Calculated properties

1. olivine-type calcium thiosilicate, silicon-site vacancy, in the growth that favours it most: r²SCAN with HSE06 band edges (remark: further charges may be stable) defect formation energy at the valence band maximum (q = +2) -0.19 eV, defect formation energy at the valence band maximum (q = +1) 1.41 eV, defect formation energy at the valence band maximum (q = 0) 2.91 eV, defect formation energy at the valence band maximum (q = -1) 5.57 eV, defect formation energy at the valence band maximum (q = -2) 8.09 eV, defect formation energy at the valence band maximum (q = -3) 11.03 eV
2. PSSe3Y (P-1, No. 2), nitrogen-for-sulfur substitution, in the growth that favours it most: r²SCAN+rVV10 with HSE06 band edges defect formation energy at the valence band maximum (q = +1) 1.39 eV, defect formation energy at the valence band maximum (q = 0) 1.76 eV, defect formation energy at the valence band maximum (q = -1) 2.70 eV
3. La3SbS6 (Cmc21), Zr on La's site, site 8b at 0.19 0.4 0.08, in the growth that favours it most: r²SCAN+rVV10 with HSE06 band edges defect formation energy at the valence band maximum (q = +1) 0.03 eV, defect formation energy at the valence band maximum (q = -1) 3.00 eV
4. GeN6Sr7 (Pbcn, No. 60), sulfur-for-nitrogen substitution, site 8d at 0.17 0.09 1.0, in equilibrium with the phases into which the crystal would decompose: r²SCAN with HSE06 band edges (remark: further charges may be stable) defect formation energy at the valence band maximum (q = 0) 1.66 eV